First-principles data

r2SCAN+rVV10 run on amorphous SiZrMgOxNy (Si:Zr:Mg = 57:22:21, O:N = 95:5) (remark: a learned potential made the glass) finished: glass-limit thermal conductivity at room temperature from Cahill's formula = 1.1 W/m·K, high-temperature minimum thermal conductivity (Cahill model) = 1.3 W/m·K, longitudinal acoustic velocity = 5.99 km s⁻¹, shear-wave velocity V_S = 3.40 km s⁻¹
r2SCAN+rVV10 run on amorphous Ge0.36Si0.17Sb0.16Te0.31 (remark: a learned potential made the glass; its conductivities tend to be high) finished: glass-limit thermal conductivity at room temperature from Cahill's formula = 0.37 W/m·K, high-temperature minimum thermal conductivity (Cahill model) = 0.38 W/m·K, longitudinal acoustic velocity = 3.06 km s⁻¹, shear-wave velocity V_S = 1.75 km s⁻¹
r2SCAN+rVV10 run on amorphous Ti51Nb35Ta14 oxide (remark: a learned potential made the glass) finished: glass-limit thermal conductivity at room temperature from Cahill's formula = 0.99 W/m·K, high-temperature minimum thermal conductivity (Cahill model) = 1.1 W/m·K, longitudinal acoustic velocity = 5.21 km s⁻¹, shear-wave velocity V_S = 2.85 km s⁻¹
r2SCAN+rVV10 run on amorphous In0.41Sn0.4Ga0.19O1.7 (remark: a learned potential made the glass) finished: glass-limit thermal conductivity at room temperature from Cahill's formula = 0.93 W/m·K, high-temperature minimum thermal conductivity (Cahill model) = 1.0 W/m·K, longitudinal acoustic velocity = 5.08 km s⁻¹, shear-wave velocity V_S = 2.59 km s⁻¹
r2SCAN+rVV10 run on amorphous Sb13Te37S27Se23 (remark: a learned potential made the glass; its conductivities tend to be high) finished: glass-limit thermal conductivity at room temperature from Cahill's formula = 0.25 W/m·K, high-temperature minimum thermal conductivity (Cahill model) = 0.26 W/m·K, longitudinal acoustic velocity = 2.23 km s⁻¹, shear-wave velocity V_S = 1.20 km s⁻¹
r2SCAN+rVV10 run on amorphous Si72Al28 oxynitride with 37% N (remark: a learned potential made the glass) finished: glass-limit thermal conductivity at room temperature from Cahill's formula = 1.4 W/m·K, high-temperature minimum thermal conductivity (Cahill model) = 1.8 W/m·K, longitudinal acoustic velocity = 7.85 km s⁻¹, shear-wave velocity V_S = 4.57 km s⁻¹
r2SCAN+rVV10 run on amorphous Ge0.32Se0.63S0.05 (remark: a learned potential made the glass; its conductivities tend to be high) finished: glass-limit thermal conductivity at room temperature from Cahill's formula = 0.26 W/m·K, high-temperature minimum thermal conductivity (Cahill model) = 0.26 W/m·K, longitudinal acoustic velocity = 2.19 km s⁻¹, shear-wave velocity V_S = 1.21 km s⁻¹
r2SCAN+rVV10 run on amorphous B0.57C0.25N0.18 (ρ = 1.877 g/cm³) (remark: a learned potential made the glass) finished: glass-limit thermal conductivity at room temperature from Cahill's formula = 1.6 W/m·K, high-temperature minimum thermal conductivity (Cahill model) = 2.6 W/m·K, longitudinal acoustic velocity = 10.2 km s⁻¹, shear-wave velocity V_S = 5.81 km s⁻¹
r2SCAN+rVV10 run on amorphous Al0.92Si0.08O1.54 (remark: a learned potential made the glass) finished: glass-limit thermal conductivity at room temperature from Cahill's formula = 1.5 W/m·K, high-temperature minimum thermal conductivity (Cahill model) = 2.0 W/m·K, longitudinal acoustic velocity = 8.02 km s⁻¹, shear-wave velocity V_S = 4.50 km s⁻¹
r2SCAN+rVV10 run on amorphous Si–N–H (48 at.% Si, 47 at.% N and 5 at.% H, ρ = 2.860 g/cm³) (remark: a learned potential made the glass) finished: glass-limit thermal conductivity at room temperature from Cahill's formula = 1.5 W/m·K, high-temperature minimum thermal conductivity (Cahill model) = 2.3 W/m·K, longitudinal acoustic velocity = 9.64 km s⁻¹, shear-wave velocity V_S = 5.60 km s⁻¹
r2SCAN+rVV10 run on amorphous Hf57La23Sr11Si9 oxide (remark: a learned potential made the glass) finished: glass-limit thermal conductivity at room temperature from Cahill's formula = 0.79 W/m·K, high-temperature minimum thermal conductivity (Cahill model) = 0.86 W/m·K, longitudinal acoustic velocity = 4.41 km s⁻¹, shear-wave velocity V_S = 2.27 km s⁻¹
r2SCAN+rVV10 run on amorphous Al54Hf46 oxynitride with 44% N (remark: a learned potential made the glass) finished: glass-limit thermal conductivity at room temperature from Cahill's formula = 1.1 W/m·K, high-temperature minimum thermal conductivity (Cahill model) = 1.3 W/m·K, longitudinal acoustic velocity = 5.86 km s⁻¹, shear-wave velocity V_S = 3.14 km s⁻¹
r2SCAN+rVV10 run on amorphous Ta0.87Ti0.13O2.435 (remark: a learned potential made the glass) finished: glass-limit thermal conductivity at room temperature from Cahill's formula = 0.81 W/m·K, high-temperature minimum thermal conductivity (Cahill model) = 0.88 W/m·K, longitudinal acoustic velocity = 4.30 km s⁻¹, shear-wave velocity V_S = 2.34 km s⁻¹
r2SCAN+rVV10 run on amorphous Al0.53Si0.34Y0.13O1.67 (remark: a learned potential made the glass) finished: glass-limit thermal conductivity at room temperature from Cahill's formula = 1.2 W/m·K, high-temperature minimum thermal conductivity (Cahill model) = 1.4 W/m·K, longitudinal acoustic velocity = 6.51 km s⁻¹, shear-wave velocity V_S = 3.70 km s⁻¹
r2SCAN+rVV10 run on amorphous Nb0.51Ti0.49O2.255 (remark: a learned potential made the glass) finished: glass-limit thermal conductivity at room temperature from Cahill's formula = 0.99 W/m·K, high-temperature minimum thermal conductivity (Cahill model) = 1.1 W/m·K, longitudinal acoustic velocity = 5.34 km s⁻¹, shear-wave velocity V_S = 2.89 km s⁻¹
r2SCAN+rVV10 run on amorphous Si0.35Zr0.15Te0.5O2 (remark: a learned potential made the glass) finished: glass-limit thermal conductivity at room temperature from Cahill's formula = 0.71 W/m·K, high-temperature minimum thermal conductivity (Cahill model) = 0.75 W/m·K, longitudinal acoustic velocity = 3.81 km s⁻¹, shear-wave velocity V_S = 2.22 km s⁻¹
r2SCAN+rVV10 run on amorphous H40Si37B18C5 at 1.777 g/cm³ (remark: a learned potential made the glass; the alloy has partly unmixed) finished: glass-limit thermal conductivity at room temperature from Cahill's formula = 1.2 W/m·K, high-temperature minimum thermal conductivity (Cahill model) = 1.4 W/m·K, longitudinal acoustic velocity = 6.38 km s⁻¹, shear-wave velocity V_S = 3.67 km s⁻¹
r2SCAN+rVV10 run on amorphous Sb0.53Se0.47 (remark: a learned potential made the glass; its conductivities tend to be high) finished: glass-limit thermal conductivity at room temperature from Cahill's formula = 0.27 W/m·K, high-temperature minimum thermal conductivity (Cahill model) = 0.28 W/m·K, longitudinal acoustic velocity = 2.35 km s⁻¹, shear-wave velocity V_S = 1.25 km s⁻¹
r2SCAN+rVV10 run on amorphous Ti0.62Hf0.24Lu0.14O1.93 (remark: a learned potential made the glass) finished: glass-limit thermal conductivity at room temperature from Cahill's formula = 1.1 W/m·K, high-temperature minimum thermal conductivity (Cahill model) = 1.3 W/m·K, longitudinal acoustic velocity = 5.63 km s⁻¹, shear-wave velocity V_S = 2.95 km s⁻¹
r2SCAN+rVV10 run on amorphous In0.77Zn0.13Ge0.1O1.485 (remark: a learned potential made the glass) finished: glass-limit thermal conductivity at room temperature from Cahill's formula = 0.87 W/m·K, high-temperature minimum thermal conductivity (Cahill model) = 0.96 W/m·K, longitudinal acoustic velocity = 4.79 km s⁻¹, shear-wave velocity V_S = 2.43 km s⁻¹
r2SCAN+rVV10 run on amorphous As16Ge14Se70 (remark: a learned potential made the glass; its conductivities tend to be high) finished: glass-limit thermal conductivity at room temperature from Cahill's formula = 0.24 W/m·K, high-temperature minimum thermal conductivity (Cahill model) = 0.25 W/m·K, longitudinal acoustic velocity = 2.10 km s⁻¹, shear-wave velocity V_S = 1.10 km s⁻¹
r2SCAN+rVV10 run on amorphous As42S58 (remark: a learned potential made the glass; its conductivities tend to be high) finished: glass-limit thermal conductivity at room temperature from Cahill's formula = 0.32 W/m·K, high-temperature minimum thermal conductivity (Cahill model) = 0.33 W/m·K, longitudinal acoustic velocity = 2.51 km s⁻¹, shear-wave velocity V_S = 1.35 km s⁻¹
r2SCAN+rVV10 run on amorphous AlLuSiOxNy (Al:Lu:Si = 56:33:11, O:N = 50:50) (remark: a learned potential made the glass) finished: glass-limit thermal conductivity at room temperature from Cahill's formula = 1.1 W/m·K, high-temperature minimum thermal conductivity (Cahill model) = 1.3 W/m·K, longitudinal acoustic velocity = 6.06 km s⁻¹, shear-wave velocity V_S = 3.32 km s⁻¹
r2SCAN+rVV10 run on amorphous 51ZrO2·39TiO2·10HfO2 (remark: a learned potential made the glass) finished: glass-limit thermal conductivity at room temperature from Cahill's formula = 1.1 W/m·K, high-temperature minimum thermal conductivity (Cahill model) = 1.3 W/m·K, longitudinal acoustic velocity = 6.07 km s⁻¹, shear-wave velocity V_S = 3.19 km s⁻¹